{"compound": "Cd₂HgSeS₂", "space_group": "Cmc2₁, No. 36", "system": "interstitial H (Hᵢ)", "method": "r2SCAN+rVV10 with HSE06 band edges", "ε(+/0) − E_v [eV]": 1.38, "E_c − ε(+/0) [eV]": 0.01}
{"compound": "Li3CuO3", "space_group": "P42/mnm", "system": "electrons", "method": "r2SCAN+SOC", "maximum S²σ/τ at 300 K [×10¹⁰ W/(m K² s)]": 11, "maximum S²σ/τ at 600 K [×10¹⁰ W/(m K² s)]": 19, "maximum S²σ/τ at 900 K [×10¹⁰ W/(m K² s)]": 19}
{"compound": "Zn₂SiF₈", "space_group": "C2/m, No. 12", "system": "S replacing F (S_F) (2-fold site), 1 in 24", "method": "DD-RSH-CAM", "calculated HOMO-LUMO energy gap ΔE_HL [eV]": 6.262, "total spin moment m_s of the cell [Bohr magnetons]": 1, "max. atomic spin moment m_s [Bohr magnetons]": 0.578}
{"compound": "LaBaS₂F", "space_group": "P4/nmm, No. 129", "method": "hybrid DFT (HSE06)", "volumetric mass density [g/cm3]": 4.582, "average nearest-neighbor distance ⟨d_NN⟩ [Å]": 2.689, "lattice parameter a [Å]": 4.213, "c-axis lattice parameter [Å]": 14.68, "average distance from the S site to its first coordination shell [Å]": 2.956}
{"compound": "BaGeO3", "space_group": "P212121", "method": "DFT (r2SCAN)", "root-mean-square displacement of barium atoms along a at 298 K [Å]": 0.097, "rms displacement of Ba along the b axis at 298 K [Å]": 0.106, "rms vibrational amplitude of barium in the c direction at 298 K [Å]": 0.106, "root-mean-square displacement of germanium atoms along a at 298 K [Å]": 0.086, "rms displacement of Ge along the b axis at 298 K [Å]": 0.087, "rms vibrational amplitude of germanium in the c direction at 298 K [Å]": 0.087}
{"compound": "monoclinic TiO", "space_group": "C2/m, No. 12", "method": "hybrid DFT (HSE06)", "maximum absolute local magnetic moment on Ti (atomic-sphere integration) [Bohr magnetons]": 0.60}
{"compound": "Ti₅ScN₃(111̄) surface", "space_group": "C2/m, No. 12", "method": "DFT (r2SCAN)", "electron work function [eV]": 3.10}
{"compound": "AgYGe", "space_group": "P6₃mc, No. 186", "method": "DFT-PBEsol", "DOS within ~0.2 eV of E_F [states/eV per atom]": 0.154}
{"compound": "WMoTe2Se2", "space_group": "P-6m2", "system": "Re on Mo's site, in the growth that favours it most", "method": "r2SCAN+rVV10 with HSE06 band edges", "remark": "further charges may be stable", "formation energy (E_F = E_g/2) [eV]": 0.50}
{"compound": "CaZn2Si2O7·H2O", "space_group": "Aea2", "method": "DFT (r2SCAN)", "max. EO coefficient r_ij [pm/V]": 0.70, "(n³r)_max [pm/V]": 3.35, "maximum n³r/ε with ε along the applied field [pm/V]": 0.49}
{"compound": "MgSr₂H₆", "space_group": "P3̄m1, No. 164", "method": "DFT (r2SCAN)", "average Bader charge of Sr [e]": 1.49, "average Bader charge of Mg [e]": 1.65, "average Bader charge of H [e]": -0.77}
{"compound": "Cu₃Ag₄F₁₀", "space_group": "I4/mmm, No. 139", "method": "DFT (r2SCAN)", "bulk elastic modulus [GPa]": 89}
{"compound": "EuSbO₄", "space_group": "P2₁/c, No. 14", "system": "at 600 K", "method": "DFT (r2SCAN)", "phononic part of the thermal conductivity [W m-1 K-1]": 2.9, "phonon thermal conductivity of the isotopically pure crystal [W m-1 K-1]": 2.9, "lattice thermal conductivity of a polycrystal with 100 nm grains [W m-1 K-1]": 2.3, "lattice thermal diffusivity [mm²/s]": 0.96, "ρc_v [MJ/(m³ K)]": 2.98, "heat-capacity-weighted anharmonic phonon linewidth as a percentage of frequency": 3.4}
{"compound": "InAg₃Ca₃", "space_group": "C2/m, No. 12", "method": "DFT (r2SCAN)", "formation energy [eV per atom]": -0.33}
{"compound": "AlCuMg", "space_group": "Imma, No. 74", "system": "at 15 GPa", "method": "PET-OMAD-S (machine-learned potential)", "lowest zone-center optical phonon frequency (negative if imaginary) [cm⁻¹]": 104.8}
{"compound": "ZnPt₆Sc", "space_group": "P4/mmm, No. 123", "method": "DFT-PBEsol", "lowest zone-center optical phonon frequency (negative if imaginary) [cm⁻¹]": 83.32}